Calculated properties

Q: What does PBEsol+DMFT give for Hf3Mn5Zn2 [Amm2]?
A: The Sommerfeld coefficient γ is 56.13 mJ/(mol K²).

Task: estimate the PBEsol+DMFT result for RuAg [Pm-3m].
Answer: Sommerfeld coefficient γ 10.272 mJ/(mol K²)

Q: What does PBEsol+DMFT give for Cr2 Mo1 N4 V1 [P6̄m2, hexagonal]?
A: The Sommerfeld coefficient γ is 15.160 mJ/(mol K²).

Q: What does PBEsol+DMFT give for O3 Ti1 V1 [P2₁/m, monoclinic]?
A: The Sommerfeld coefficient γ is 12.275 mJ/(mol K²).

Task: estimate the PBEsol+DMFT result for Ca2 La1 Ni1 Sr1 [P4/mmm, tetragonal] (-0.75% biaxial strain in the (100) plane).
Answer: Sommerfeld coefficient γ 7.275 mJ/(mol K²)

Task: estimate the PBEsol+DMFT result for the (110) Au3 Hf2 Rh1 surface [P4mm, tetragonal] (4.9 Å film).
Answer: Sommerfeld coefficient γ 10.824 mJ/(mol K²)

Q: What does PBEsol+DMFT give for Mo1 Ta1 W2 [Fm3̄m, cubic] (on the lattice of TaNbW2)?
A: The Sommerfeld coefficient γ is 4.568 mJ/(mol K²).

Task: estimate the PBEsol+DMFT result for Co2Ag2Ir3 [Cm] (-0.8% biaxial strain in the (001) plane).
Answer: Sommerfeld coefficient γ 50.743 mJ/(mol K²)